Simulation summary

r2SCAN gives Pt3Cd (R-3m) a cell volume V (hexagonal axes, Z = 3) of 192.6 Å³.

PBEsol gives Zr2NiRu (Pmc2_1) a unit-cell volume of 134.7 Å³, a number of atoms in the cell of 8 and a volume per atom of 16.84 Å³.

r2SCAN gives V5Ag (P4/nmm) a unit cell volume of 172.3 Å³, a number of formula units Z of 2 and a volume per atom of 14.36 Å³.

PBE predicts that Pb3C2Ge (I-4m2) has a unit cell volume (Z = 2) of 284.9 Å³ and a volume per atom of 23.74 Å³.